Simulation summary

Q: What does r2SCAN+U give for Ca6Co3FeO12 (C2)?
A: The elastic constant (C46) is -4.2 GPa.

Task: estimate the r2SCAN result for CoZr6Cl15 (Im-3m).
Answer: electron Frohlich coupling 2.74, electron polaron binding 96 meV, electron polaron mass 2.6 m_e, hole Frohlich coupling 2.22, hole polaron binding 77 meV and hole polaron mass 1.4 m_e